r2SCAN predicts that the Au-In compound Au₄In in No. 74 has a density of states at the Fermi level with spin-orbit coupling of 0.27 per eV per atom. r2SCAN gives the Th-Cd-Pb compound Th₂Cd₃Pb₃ in No. 47 a density of states at the Fermi level with spin-orbit coupling of 0.55 per eV per atom. r2SCAN predicts that the zirconium tin antimonide Zr₆SnSb₂ in No. 189 has a density of states at the Fermi level with spin-orbit coupling of 0.28 per eV per atom. r2SCAN predicts that the barium palladium antimonide BaPd₂Sb₂ in No. 129 has a density of states at the Fermi level with spin-orbit coupling of 0.51 per eV per atom. r2SCAN gives the scandium hafnium nitride Sc₃Hf₄N₈ in No. 12 a density of states at the Fermi level with spin-orbit coupling of 0.11 per eV per atom and an atomization energy per atom with SOC of 6.92 eV/atom. r2SCAN gives the Ba-Au-Ga compound Ba₃Au₃Ga₂ in No. 63 a density of states at the Fermi level with spin-orbit coupling of 0.60 per eV per atom. r2SCAN predicts that KAu2O4 in I41/a has a density of states at the Fermi level with spin-orbit coupling of 0.33 per eV per atom. r2SCAN predicts that the Au-Ga-Al compound Au₆GaAl₂ in No. 15 has a density of states at the Fermi level with spin-orbit coupling of 0.30 per eV per atom. r2SCAN predicts that the scandium platinum silicide Sc₂Pt₃Si₅ in No. 72 has a density of states at the Fermi level with spin-orbit coupling of 0.25 per eV per atom and an atomization energy per atom with SOC of 5.54 eV/atom. r2SCAN predicts that the Ba-Zn-Sn compound Ba₃ZnSn₃ in No. 12 has a density of states at the Fermi level with spin-orbit coupling of 0.13 per eV per atom. r2SCAN gives the Pd-Sn compound PdSn in No. 194 a density of states at the Fermi level with spin-orbit coupling of 0.45 per eV per atom. r2SCAN predicts that the Ba-Ga-Pb compound Ba₃Ga₂Pb₂ in No. 71 has a density of states at the Fermi level with spin-orbit coupling of 0.33 per eV per atom. r2SCAN predicts that the V-Ni-Pt compound V₂Ni₄Pt₃ in No. 12 has a density of states at the Fermi level with spin-orbit coupling of 0.78 per eV per atom and an atomization energy per atom with SOC of 5.12 eV/atom. r2SCAN gives VPdAu in C2/c a density of states at the Fermi level with spin-orbit coupling of 0.55 per eV per atom. r2SCAN+rVV10 gives YTe₂S in No. 63 a density of states at the Fermi level with spin-orbit coupling of 0.15 per eV per atom. r2SCAN+rVV10 gives BiNi2Te3 in R-3m a density of states at the Fermi level with spin-orbit coupling of 0.40 per eV per atom. r2SCAN gives the lanthanum platinum aluminum nitride LaPtAlN in No. 129 a density of states at the Fermi level with spin-orbit coupling of 0.32 per eV per atom and an atomization energy per atom with SOC of 5.69 eV/atom. r2SCAN gives the Pd-Pt compound Pd₈Pt in No. 139 a density of states at the Fermi level with spin-orbit coupling of 1.61 per eV per atom. r2SCAN predicts that the cerium plutonium nitride Ce₂PuN₃ in No. 71 has a density of states at the Fermi level with spin-orbit coupling of 0.62 per eV per atom. r2SCAN predicts that the hafnium zirconium copper antimonide Hf₃Zr₃CuSb₂ in No. 189 has a density of states at the Fermi level with spin-orbit coupling of 0.63 per eV per atom. r2SCAN predicts that Y₆TeSe₂S₃ in No. 12 has a density of states at the Fermi level with spin-orbit coupling of 0.32 per eV per atom. r2SCAN+rVV10 predicts that the barium uranium titanium sulfide Ba₂UTiS₆ in No. 12 has a density of states at the Fermi level with spin-orbit coupling of 0.40 per eV per atom. r2SCAN+rVV10 predicts that the Ca-Ir-Zn compound Ca₂IrZn in No. 160 has a density of states at the Fermi level with spin-orbit coupling of 0.67 per eV per atom and an atomization energy per atom with SOC of 3.55 eV/atom. r2SCAN predicts that Y2PdAu in P21/m has a density of states at the Fermi level with spin-orbit coupling of 0.54 per eV per atom.